First-principles data

Fm-3m Co(111) on R-3m RbSmS2(0001) was studied in r2SCAN+rVV10, where its d_min (film–substrate) equals 3.32 angstrom and its interface dipole Δ equals 3.25 eV.

Within r2SCAN+rVV10, Fm-3m Au(111) on Pbcn CaNb2O6(100) is found to have a d_min (film–substrate) of 3.15 angstrom and an interface dipole Δ of 1.46 eV.

the hexagonal Cr2AlC(0001)/skutterudite IrAs3(110) interface was studied in r2SCAN+rVV10, where its d_min (film–substrate) equals 2.33 angstrom and its interface dipole Δ equals -0.16 eV.

the orthorhombic Ir3Si4(100)/tetragonal AlInAs2(001) [zincblende (100)] interface was studied in r2SCAN+rVV10, where its d_min (film–substrate) equals 2.40 angstrom and its interface dipole Δ equals 0.51 eV.

the hexagonal Co(10-11)/tetragonal Cu2HgSiTe4(110) interface was studied in r2SCAN+rVV10, where its d_min (film–substrate) equals 2.45 angstrom and its interface dipole Δ equals 0.03 eV.

the tetragonal TaTe4(100)/tetragonal SnO2(110) interface was studied in r2SCAN+rVV10, where its d_min (film–substrate) equals 2.15 angstrom and its interface dipole Δ equals -1.06 eV.

Within r2SCAN+rVV10, Pbcn V2C(010) on C2/m ZnV2O6(001) is found to have a d_min (film–substrate) of 1.81 angstrom and an interface dipole Δ of -0.929 eV.

the cubic TaIr3(110)/rhombohedral B6As(10-11) interface was studied in r2SCAN+rVV10, where its d_min (film–substrate) equals 2.16 angstrom and its interface dipole Δ equals -0.96 eV.

the fcc Pt(100)/tetragonal BiOBr(001) interface was studied in r2SCAN+rVV10, where its d_min (film–substrate) equals 2.52 angstrom and its interface dipole Δ equals 1.05 eV.

the hexagonal Co(0001)/α-Mg3Sb2(10-11) interface was studied in r2SCAN+rVV10, where its d_min (film–substrate) equals 2.56 angstrom and its interface dipole Δ equals 1.93 eV.

Within r2SCAN+rVV10, the tetragonal Sn(100)/hexagonal AlN(10-10) interface is found to have a d_min (film–substrate) of 2.25 angstrom and an interface dipole Δ of 0.285 eV.

Within r2SCAN+rVV10, I41md TaP(001) on P21/m Ta2Se3(10-1) is found to have a d_min (film–substrate) of 2.52 angstrom.

Within r2SCAN+rVV10, the fcc Cu(111)/proustite Ag3AsS3(11-20) interface is found to have a d_min (film–substrate) of 2.31 angstrom and an interface dipole Δ of 0.39 eV.

Within r2SCAN+rVV10, the rutile IrO2(110)/SiO2(001) (P4_12_12) interface is found to have a d_min (film–substrate) of 1.66 angstrom.

Within r2SCAN+rVV10, the tetragonal FePt(001)/cubic SnF3(100) interface is found to have a d_min (film–substrate) of 2.02 angstrom and an interface dipole Δ of -0.07 eV.

Within r2SCAN+rVV10, the fcc Al(111)/orthorhombic MgGeN2(100) interface is found to have a d_min (film–substrate) of 1.85 angstrom and an interface dipole Δ of 0.288 eV.